Calculated properties

Formula & Space group & Theory & Remark & Result \\
\hline
Th2N2Se & P-3m1 & DFT (r2SCAN) & - & unit-cell volume (5 atoms) 101.7 Å³ \\
Li2LuYFe2H12 & F-43m & DFT (r2SCAN) & - & unit cell volume 2261 Å³; number of formula units Z 16 \\
K4Mg4Sb3P & I4mm & PET-OMAD-S (machine-learned potential) & - & cell volume 710.8 Å³; number of formula units Z 2 \\
Pd5GeSi & P4/mmm & DFT (r2SCAN) & - & unit-cell volume (7 atoms) 104.6 Å³ \\
TiNF & P4/mmm & r²SCAN+rVV10 & - & unit-cell volume (Z = 1) 32.04 Å³ \\
Mo2Co & I4/mcm & SevenNet-0 (machine-learned potential) & - & unit cell volume 170.5 Å³; number of formula units Z 4; volume per atom 14.21 Å³ \\
Sc2Se3 & C2/m & r²SCAN+D3(BJ) & - & volume of the conventional unit cell (20 atoms) 477.1 Å³; volume per atom 23.85 Å³ \\
ErCoC & P42/mmc & DFT (r2SCAN) & doubtful & cell volume 87.97 Å³; number of formula units Z 2 \\
BaAl2Sn2 & Pnma & DFT (r2SCAN) & - & volume of the unit cell (20 atoms) 582.2 Å³ \\
MnFe2In & Fm-3m & DFT (PBEsol) & - & unit cell volume (16 atoms) 203.3 Å³ \\
TiTaNb5Ru7 & Amm2 & DFT (PBE) & - & unit cell volume 443.6 Å³; number of formula units Z 2 \\
SrZr2O5 & Cmme & DFT (r2SCAN) & - & unit cell volume (32 atoms) 445.1 Å³; volume per atom 13.91 Å³ \\
SnSrHf2O6 & P4/mmm & SevenNet-0 (machine-learned potential) & - & unit cell volume (Z = 1) 142.0 Å³; volume per atom 14.20 Å³ \\
In2Ga2PAs3 & P3m1 & PET-MAD-S 1.6 (machine-learned potential) & - & unit cell volume (8 atoms) 199.8 Å³; volume per atom 24.97 Å³ \\
MoRuCo & P63/mmc & DFT (PBEsol) & - & unit cell volume (Z = 2) 77.07 Å³ \\
SrCa2AuN & P4/mmm & DFT (PBEsol) & - & unit-cell volume (Z = 1) 116.5 Å³ \\
TeO2 & Pmc21 & r²SCAN+D3(BJ) & - & unit cell volume (Z = 8) 368.7 Å³ \\
Li2Sr3CuP3 & P-62m & r²SCAN+rVV10 & - & unit cell volume 195.2 Å³; number of formula units Z 1 \\
Ta3NbMo2 & P4/mmm & DFT (r2SCAN) & - & volume of the unit cell 102.6 Å³; number of formula units Z 1 \\
Cu2Al2Se2TeS & P1 & DFT (PBEsol) & - & unit-cell volume 173.8 Å³; number of atoms in the cell 8 \\
TaN & P63mc & DFT (PBE) & - & volume of the conventional unit cell (4 atoms) 52.62 Å³ \\
Co2PtCu4 & P1 & MACE-MPA-0 (machine-learned potential) & - & volume of the unit cell (7 atoms) 85.96 Å³ \\
Sm3GeNiS7 & P63 & DFT (PBE) & - & conventional cell volume 510.2 Å³; number of formula units Z 2 \\
CoIn6 & P4/mmm & PET-OMat-S (machine-learned potential) & - & unit cell volume (7 atoms) 167.9 Å³; volume per atom 23.99 Å³ \\